First-principles data

Formula, Space group, Theory, Shear modulus μ [GPa], Young's modulus (Y) [GPa], ν, Crystallographic density Dx [g/cc], Bulk modulus B [GPa], Universal elastic anisotropy (AU)
Cr7V, "I4/mmm, No. 139", r2SCAN, 102, 237, 0.16, 6.65, 117, 0.27
Au3Pd2Y, "Imm2, No. 44", r2SCAN, 47.2, 127, 0.35, 13.4, 140, 0.59